Simulation summary

Within r²SCAN, a Sc₅Si₃/Si(111) Schottky contact, with segregated Zr is found to have an interface energy per unit area of 0.29 J m⁻².